Simulation summary

We ran PET-OMat-S (machine-learned potential) on AuAlTe$_{2}$ (I$\bar{4}$2d) and found that its cell volume (Z = 4) is 494.3 Å³.
When Zr$_{2}$AgZn (P4/mmm) is calculated with AM05, the cell volume (Z = 1) is 73.92 Å³.
We ran r²SCAN on AuCuGa$_{2}$O$_{4}$ (P$\bar{6}$m2) and found that its cell volume is 91.70 Å³ and its number of formula units Z is 1.
We ran PBEsol on Ba2CaSeO6 (Fm-3m) and found that its volume of the unit cell is 542.8 Å³ and its number of atoms in the cell is 40.
We ran PBEsol on Hf$_{3}$ScZn$_{2}$Al$_{6}$ (R3m) and found that its unit cell volume (hexagonal axes) is 603.9 Å³, its number of formula units Z is 3 and its volume per atom is 16.78 Å³.
When WMnAl (I4mm) is calculated with r²SCAN, the unit cell volume (6 atoms) is 80.70 Å³.
We ran PBEsol on Li$_{3}$H$_{3}$P$_{2}$ (Pm) and found that its volume of the conventional unit cell is 111.1 Å³ and its number of formula units Z is 1.
We ran r²SCAN+rVV10 on ScSbS$_{3}$ (P2$_{1}$/m) and found that its cell volume (10 atoms) is 232.5 Å³.
When GaAlNAs (R3m) is calculated with PBE, the unit cell volume (hexagonal axes, 12 atoms) is 199.0 Å³.
We ran r²SCAN on MgAgAl (Imma) and found that its unit cell volume is 216.6 Å³ and its number of atoms in the cell is 12.
When scrutinyite-type SnO$_{2}$ is calculated with PBE, the conventional cell volume is 148.0 Å³ and the number of atoms in the cell is 12.
We ran PBEsol on InAlSb$_{2}$ (P3m1) and found that its unit-cell volume is 127.4 Å³, its number of formula units Z is 1 and its volume per atom is 31.85 Å³.
When NbW3Se8 (P-6m2) is calculated with GFN1-xTB (tight binding), the volume of the unit cell is 222.9 Å³, the number of formula units Z is 1 and the volume per atom is 18.58 Å³.
We ran PBEsol on Ta$_{2}$Co (I4/mcm) and found that its volume of the conventional unit cell (12 atoms) is 180.7 Å³.
We ran SevenNet-l3i5+D3(BJ) (machine-learned potential) on Hg$_{2}$Zn$_{3}$Se$_{4}$Te (R3m) and found that its unit cell volume (hexagonal axes, 30 atoms) is 794.8 Å³.
When NaLiNiO$_{2}$ (P3m1) is calculated with PBEsol, the unit-cell volume is 51.72 Å³ and the number of atoms in the cell is 5.
We ran PBE+U on Na$_{3}$CoNi$_{4}$O$_{8}$ (C2/m) and found that its volume of the conventional unit cell (Z = 2) is 315.5 Å³ and its volume per atom is 9.860 Å³.
When CdHfO$_{3}$ (Cmcm) is calculated with r²SCAN+D3(BJ), the cell volume is 242.7 Å³ and the number of atoms in the cell is 20.
We ran PET-OMAD-S+D3(BJ) (machine-learned potential) on BiSb$_{5}$Te$_{6}$ (P3m1) and found that its unit cell volume (Z = 1) is 356.2 Å³.
We ran PET-OMat-S (machine-learned potential) on Cd3HgTe4 (P-43m) and found that its volume of the unit cell is 292.2 Å³ and its number of formula units Z is 1.
We ran PET-OMat-S (machine-learned potential) on Sn$_{2}$Pb$_{5}$Si (P3m1) and found that its unit-cell volume is 307.4 Å³, its number of atoms in the cell is 8 and its volume per atom is 38.42 Å³.
When InAu$_{2}$Sb (Pm) is calculated with PBEsol, the conventional cell volume (4 atoms) is 85.51 Å³.
We ran r²SCAN on LaRhGa3 (I4mm) and found that its cell volume V is 197.5 Å³ and its number of atoms in the cell is 10.
We ran MACE-MPA-0 (machine-learned potential) on InSbS4 (Cmmm) and found that its volume of the unit cell (Z = 2) is 290.1 Å³ and its volume per atom is 24.17 Å³.
We ran HSE06 on Ga$_{4}$P$_{2}$AsSb (Pmm2) and found that its cell volume is 183.7 Å³, its number of atoms in the cell is 8 and its volume per atom is 22.97 Å³.
We ran r²SCAN on PbSiCSn (P3m1) and found that its unit cell volume is 259.4 Å³ and its number of formula units Z is 3.
When CdCN$_{2}$ (R$\bar{3}$m) is calculated with MS-B86bl, the volume of the unit cell (hexagonal axes) is 165.5 Å³ and the number of atoms in the cell is 12.
We ran PBEsol on SrIn$_{2}$P$_{2}$ (C2/m) and found that its volume of the conventional unit cell is 257.7 Å³ and its number of formula units Z is 2.
We ran r²SCAN on Mn$_{7}$PdN$_{2}$ (P4/mmm) and found that its unit-cell volume is 126.0 Å³, its number of formula units Z is 1 and its volume per atom is 12.60 Å³.
We ran SevenNet-l3i5 (machine-learned potential) on Ta$_{3}$Ni (Pm$\bar{3}$n) and found that its cell volume V is 133.7 Å³ and its number of formula units Z is 2.
When RbMo₃Te₃ (P6₃/m) is calculated with r²SCAN, the unit-cell volume (Z = 2) is 401.9 Å³ and the volume per atom is 28.71 Å³.
We ran MACE-MPA-0 (machine-learned potential) on Zr$_{4}$TiAl$_{3}$ (Fmmm) and found that its cell volume V is 626.1 Å³ and its number of atoms in the cell is 32.